Calculated properties

vdW-DF3-opt2 gives Ga3Y in Pm-3m a unit cell volume (Z = 1) of 76.35 Å³ and a volume per atom of 19.09 Å³. r2SCAN+U gives F4Fe2O in P2/m a unit cell volume (Z = 2) of 187.2 Å³. optB86b-vdW gives diantimony pentoxide in C2/c a unit cell volume of 330.1 Å³ and a number of atoms in the cell of 28. PBEsol gives Mg3ScY2 in P4/mmm a unit cell volume (Z = 1) of 151.6 Å³. SevenNet-0 (machine-learned potential) gives NiRuSi2Zr in I-4m2 a unit cell volume of 148.2 Å³ and a number of atoms in the cell of 10. r2SCAN+rVV10 gives Rb3S6ThY2 in C2/m a unit cell volume of 656.9 Å³ and a number of atoms in the cell of 24. optB86b-vdW gives NbWSe4 in P-6m2 a unit cell volume (Z = 1) of 127.8 Å³ and a volume per atom of 21.30 Å³. PBE+U predicts that Li2Mn9O19 in C2/m has a unit cell volume (Z = 2) of 660.6 Å³ and a volume per atom of 11.01 Å³. r²SCAN gives AgCd2GaPo4 in Pmn2_1 a unit cell volume (Z = 2) of 580.0 Å³. PBE gives Ga2PSb in P4/mmm a unit cell volume of 85.07 Å³ and a number of formula units Z of 1. r²SCAN gives AuCLa2Rh in P4/mmm a unit cell volume (Z = 1) of 111.1 Å³. MACE-MPA-0 (machine-learned potential) gives AsGa2Sb in P3m1 a unit cell volume of 107.4 Å³ and a number of atoms in the cell of 4.